HSE06 gives the (100) facet of intermetallic Nb2Ni (I4/mcm) (d_slab = 12.3 Å) a mean density of states in a window of roughly ±0.2 eV centred on EF of 0.796 states/eV per atom.
r2SCAN+SOC predicts that intermetallic ZnAu (R-3m) (superlattice with a 2 + 2 repeat) has a mean density of states in a window of roughly ±0.4 eV centred on EF of 0.288 states/eV per atom.
r2SCAN predicts that intermetallic YNi2In (R-3m) has a V/N of 18.0 Å³ per atom.
r2SCAN predicts that intermetallic La3Mg3Al8 (Immm) has a bulk modulus B of 63 GPa.